DFT results

- CaV2O6 (C2/m): r2SCAN+rVV10 net moment 0.00 μB/formula unit
- LiAl(CN2)2 (Pbcn): r2SCAN total spin moment per formula unit 0.00 μB
- In2SbAs (Pmc21): HSE06+D3 net moment per formula unit 0.00 μB
- SrSn2N2 (R3m): r2SCAN magnetic moment 0.00 μB/formula unit